Simulation summary

compound	symmetry	theory	result
TlUTe2Br	P21/m	r²SCAN+rVV10	E_hull 75 meV atom⁻¹; E_coh 3.91 eV per atom; mass density 6.95 g/cm^3; DFT+SOC formation energy -0.927 eV per atom
FeO₂F₂	P-1	r²SCAN+U+rVV10	E_hull 199 meV atom⁻¹; mass density 3.10 g/cm^3
C₆H₁₂CaCoO₁₂	C2/c	r²SCAN+U+rVV10	E_hull 69 meV atom⁻¹; mass density 2.19 g/cm^3
TiBa₃O₅	I4/mcm	r²SCAN	E_hull 0.0 meV atom⁻¹; E_coh 5.95 eV per atom; mass density 5.64 g/cm^3
PdCs₂BrCl₅	I4mm	r²SCAN+rVV10	E_hull 2 meV atom⁻¹; E_coh 3.03 eV per atom; mass density 3.94 g/cm^3
Tl2Ag2SnTe4	Fmm2	r²SCAN+rVV10	E_hull 5 meV atom⁻¹; E_coh 2.96 eV per atom; mass density 7.54 g/cm^3; DFT+SOC formation energy -0.205 eV per atom
RbMg(NH)(NH2)	Pnma	r²SCAN+rVV10	E_hull 0.0 meV atom⁻¹; E_coh 3.36 eV per atom; mass density 2.71 g/cm^3
Bi₂Ba₅O₂	P4/mmm	r²SCAN+rVV10	E_hull 42 meV atom⁻¹; E_coh 4.37 eV per atom; mass density 6.19 g/cm^3; DFT+SOC formation energy -1.921 eV per atom